Simulation summary

compound & space group & theory & result \\
\hline
ZrCuGaAl & #47 & GGA-PBEsol & cell volume 63.25 Å³; number of formula units Z 1; volume per atom 15.81 Å³ \\
Mn & #191 & HSE & cell volume (3 atoms) 30.52 Å³; volume per atom 10.17 Å³ \\
spinel Y$_2$MgSe$_4$ & - & r2SCAN+rVV10 & cell volume (Z = 8) 1556 Å³ \\
Ni$_2$Zn$_3$Ge & #227 & r2SCAN+rVV10 & cell volume 1230 Å³; number of formula units Z 16; volume per atom 12.81 Å³ \\
Cs2HgSn3Se8 & P212121 & AM05 & cell volume 2051 Å³; number of atoms in the cell 56; volume per atom 36.62 Å³ \\
SrH$_2$PbO$_2$Br$_2$ & #8 & GGA-PBEsol & cell volume (16 atoms) 301.6 Å³ \\
NbW$_4$ & #69 & PET-OMat-S (machine-learned potential) & cell volume 330.6 Å³; number of atoms in the cell 20 \\
CaLaPd$_2$As$_2$ & #164 & PET-OMat-S (machine-learned potential) & cell volume 133.7 Å³; number of formula units Z 1 \\